I$_2$SeY$_2$ (space group P$\bar{3}$m1, No. 164) by r2SCAN+rVV10 → width of the hyperbolic range of photon energy 1.10 eV, chroma C* 12, lightness L* 58, redness a* 10, yellowness b* -7, least plasma energy over polarisations 0.24 eV
AlNZr$_3$ (space group Cmcm, No. 63) by r2SCAN → width of the hyperbolic range of photon energy 0.00 eV, chroma C* 4, lightness L* 75, redness a* -1, yellowness b* 4, least plasma energy over polarisations 1.83 eV
HfScSn (space group P6$_3$/mmc, No. 194) by r2SCAN → width of the hyperbolic range of photon energy 0.00 eV, chroma C* 3, lightness L* 75, redness a* 3, yellowness b* -1, least plasma energy over polarisations 2.90 eV
InK$_6$P$_2$ (space group I4/mcm, No. 140) by r2SCAN+rVV10 → width of the hyperbolic range of photon energy 0.00 eV, chroma C* 18, lightness L* 44, redness a* 14, yellowness b* 12, least plasma energy over polarisations 1.61 eV